First-principles data

perovskite VGdO3, element: O, face: (1 2 1) by r2SCAN+U → energy of a vacancy of O in a face 5.22 eV